Simulation summary

* Rb2PbNp2Se6 (space group C2/m): r²SCAN+rVV10 hole effective mass along the b axis 3.0 m₀, hole effective mass m_h* at 7° from [100] 7.2 m₀, hole effective mass m_h* at 7° from the (001) normal 29 m₀
* Ruddlesden-Popper NaYTiO4 (space group #57): r2SCAN meta-GGA hole effective mass along the c axis 0.69 m₀, hole effective mass along the b axis 2.4 m₀
* YBiTeO6 (space group #163): r2SCAN meta-GGA in-plane (ab) hole effective mass 0.65 m₀, hole effective mass along the c axis 0.60 m₀
* CH3CsN2O (space group P212121): r²SCAN+rVV10 hole effective mass along the c axis 5.5 m₀, hole eff. mass (a direction) 7.0 m₀, hole effective mass along the b axis 11 m₀
* K3La2SmTe6 (space group #12): r²SCAN+rVV10 hole effective mass along the b axis 0.53 m₀, hole eff. mass (a direction) 0.54 m₀, hole effective mass perpendicular to the ab plane 2.3 m₀
* K2SrGeO4 (space group #82): r2SCAN meta-GGA in-plane (ab) hole effective mass 7.6 m₀, hole effective mass along the c axis 26 m₀
* BaPt(SO4)2 (space group C2/m): r2SCAN meta-GGA hole effective mass along the b axis 1.5 m₀, hole effective mass along the c axis 8.7 m₀
* NaMnVSe3 (space group P21/m): r2SCAN meta-GGA hole effective mass along the b axis 0.30 m₀, [101] hole mass 37 m₀